Simulation summary

formula  space group  theory  result
orthorhombic Al1 Ti2  Immm  DFT-PBEsol  volume of the unit cell (Z = 2) 96.55 Å³; volume per atom 16.09 Å³
trigonal S1 Se1 Ta1  P3m1  vdW-DF3-opt2  volume of the unit cell (Z = 1) 60.72 Å³
CoAsTe  P213  r2SCAN+rVV10  cell volume V (12 atoms) 212.3 Å³; volume per atom 17.69 Å³
monoclinic I2 N2 S1  P21/c  rev-vdW-DF2  unit-cell volume 546.0 Å³; number of atoms in the cell 20
tetragonal B6 Fe5 W4  P4/mbm  DFT-r2SCAN  conventional cell volume 300.6 Å³; number of atoms in the cell 30
tetragonal Co3 Fe2 Mn1  P4/mmm  HISS  cell volume V (6 atoms) 72.89 Å³; volume per atom 12.15 Å³
cubic lithium bismuthide  -  DFT-PBEsol  unit cell volume (Z = 4) 297.0 Å³
monoclinic Br4 I2 Ir1 Li1 Rb2  C2/m  DFT-r2SCAN  unit cell volume (Z = 2) 671.5 Å³
tetragonal Ac1 In2 Rh2  P4/nmm  DFT-r2SCAN  conventional cell volume 228.7 Å³; number of atoms in the cell 10
cubic As1 Co1 Zr1  F-43m  DFT (LDA)  volume of the unit cell 187.3 Å³; number of atoms in the cell 12
GeSiO4  Pmma  DFT-r2SCAN  unit-cell volume (12 atoms) 224.9 Å³; volume per atom 18.74 Å³
monoclinic aluminum orthoborate (AlBO3)  C2/c  r2SCAN0  cell volume V 898.8 Å³; number of formula units Z 24